Simulation summary

According to GGA-PBE, MgTi$_{2}$B$_{6}$ (space group #191) has an energy of formation of -0.74 eV per atom.